1. orthorhombic CdZn2O3 (Imm2): DFT-r2SCAN volume of the conventional unit cell (12 atoms) 157.2 Å³, volume per atom 13.10 Å³
2. trigonal Ni2In3 (P-3m1): r2SCAN+rVV10 unit cell volume (5 atoms) 86.75 Å³
3. orthorhombic Ni3RhIr2 (Fddd): DFT-r2SCAN cell volume V 590.4 Å³, number of formula units Z 8
4. orthorhombic Hf2ZrC2N (Immm): DFT-r2SCAN conventional cell volume (12 atoms) 148.6 Å³